compound  symmetry  functional  absorption of a small sphere in water (400 to 700 nm) [μm²/μm³]  absorption of a small sphere in water (700 to 1350 nm) [μm²/μm³]
BaIr2In2  I4/mmm  r²SCAN  17  5.0